DFT results

crystal; symmetry; method; interfacial adhesion work W_adh with α-alumina (0001) (DFT, r²SCAN+rVV10) [J m⁻²]
tetragonal EuIr2As2; P4/nmm; r2SCAN+rVV10; 1.49